crystal  symmetry  case  functional  remark  result  observed
MgZr3N4  I4/mmm  (100) surface, 11.3 Å film  PBEsol  -  surface energy per unit area 1.54 J/m^2  -
Ag1 Pd6 Rh1  P4/mmm  -  r²SCAN  -  ρλ product along the least favorable axis 14.1 ×10⁻¹⁶ Ω m²; spin polarization of the current 15 %  -
Cl6 Cr1 Ti1 Tl1  C2/c  -  r²SCAN+U+rVV10  -  magnetic ordering (Curie) temperature 14 K; T_ord (mean field) 35 K; paramagnetic Curie temperature θp 19 K; bandwidth of spin-wave excitations 21 meV  -
Nb2 Ta1 W5  I4/mmm  -  r²SCAN  -  incompressibility 267 GPa  -
CuAu-I GaAlAs2  -  -  PBEsol  doubtful: two programs disagree under PBEsol  κph ∥ c at 300 K 30.54 W m⁻¹ K⁻¹  Al0.5Ga0.5As (alloy, F-43m): thermal conductivity 11 W/(m K) (alloy)
O6 Sc2 W1  P321  -  GW (G0W0@r²SCAN)  -  calculated Eg^dir 4.96 eV; quasiparticle weight at the valence band maximum 0.74; QP weight at the CBM 0.79; calculated energy gap including spin-orbit interaction 4.78 eV; calculated spin-orbit-corrected direct band-gap energy 4.89 eV  -
ZnAl2TeSe3  P1  -  r²SCAN+rVV10  -  atomic volume 25.4 A^3/atom  -
C2H10Cl4CuN2  P21/c  -  r²SCAN+rVV10  -  N 2p PDOS per atom integrated over occupied states 3.9; mean energy of the filled nitrogen 2p states measured from the valence band edge -8.24 eV; H 1s PDOS per atom integrated over occupied states 0.5; mean energy of the filled hydrogen 1s states measured from the valence band edge -7.02 eV; Cu 3d PDOS per atom integrated over occupied states 9.4; mean energy of the filled copper 3d states measured from the valence band edge -2.23 eV  -
In3 S6 Sc1  R3  -  r²SCAN  -  E above hull 38 meV/atom; cohesive energy 3.98 eV atom⁻¹; crystal density 4.38 g/cc  -
Ga2 Mg2 S4 Se1  P-3m1  fluorine atom occupying a sulfur lattice site, 2d site at (1/3, 2/3, 0.81), at the chemical potential limit minimizing the defect formation energy  r²SCAN+rVV10 with HSE06 band edges  -  energy of defect formation with the Fermi level at the gap centre 1.28 eV  -
PbCrPaO6  P312  -  HSE06  -  calculated bandgap 2.86 eV  -
YMnGaO5  Pbam  -  r²SCAN+U  -  Bader partial charge averaged over Y sites 2.28 e; Bader partial charge averaged over Mn sites 2.02 e; Bader partial charge averaged over Ga sites 1.98 e; Bader partial charge averaged over O sites -1.26 e  -
Cr1 Cu3 O16 P4  Pm  -  r²SCAN+U  -  calculated bandgap 0.15 eV  -
ScNbNi2Sn2  R3m  electrons  HSE06 with spin–orbit coupling  -  600 K Seebeck coefficient when doped to 1e+18 carriers per cubic centimeter -472 μV K⁻¹; 600 K Seebeck coefficient when doped to 1e+19 carriers per cubic centimeter -459 μV K⁻¹; 600 K Seebeck coefficient when doped to 1e+20 carriers per cubic centimeter -267 μV K⁻¹; 600 K Seebeck coefficient when doped to 1e+21 carriers per cubic centimeter -96 μV K⁻¹  -
Ag5 Al5 Ba2  Amm2  -  r²SCAN  -  atomic volume 22.1 A^3/atom  -
C10H5FO3  P-1  -  r²SCAN+rVV10  -  K/G 2.21; longitudinal sound velocity vL 3.84 km s⁻¹; transverse sound velocity 2.04 km s⁻¹; average elastic wave velocity vm 2.28 km s⁻¹; Debye temp. 319 K; κ_min 0.97 W m⁻¹ K⁻¹  -
BaSr3Mg2As4  Cm  -0.75% uniaxial strain along [001]  r²SCAN  -  min. optical phonon freq. at Γ (imag. as negative) 69.49 cm-1; average high-frequency dielectric constant 7.613; zero-frequency electronic refractive index (directional average) 2.759  -
Ag4 Ga1 In1 Zn2  Cmmm  -  r²SCAN+SOC  -  DOS within ~0.2 eV of EF 0.275 states/eV per atom  -
LaGe  Cmcm  -  r²SCAN  -  average on-site force constant of La 91 N/m; average on-site force constant of Ge 78 N/m  -
HfCu2Au8  C2/m  -  r²SCAN  -  electric field gradient Vzz at Cu -0.32 ×10²¹ V/m²; asymmetry parameter of the electric field gradient at Cu 0.81  -
HfRhIrAl  I-4m2  -  r²SCAN  -  imaginary part of the interband dielectric function at 3 eV 12; imaginary part of the interband dielectric function at 5 eV 13  -
In1 Pd1 Sr1  C2/m  -  r²SCAN  -  electric field gradient Vzz at Sr -4.10 ×10²¹ V/m²; asymmetry parameter of the electric field gradient at Sr 0.01; absolute value of eQV_zz/h at the strontium nucleus 30.2 MHz; highest pure quadrupole resonance frequency of strontium 5.04 MHz; electric field gradient Vzz at Pd 11.5 ×10²¹ V/m²; asymmetry parameter of the electric field gradient at Pd 0.14  -
Y2(CN2)3  R-3c  (01-12) surface  band alignment in G0W0 (on r²SCAN's bands)  -  G0W0 ionization potential of the most stable surface 7.92 eV; G0W0 electron affinity of the most stable surface 1.58 eV  -
β-antimony sesquioxide  -  antimony self-interstitial  HSE06  -  (+1/+3) CTL above the VBM 1.95 eV; (+1/+3) CTL below the CBM 1.24 eV; (−3/+1) CTL above the VBM 2.16 eV; (−3/+1) CTL below the CBM 1.03 eV  -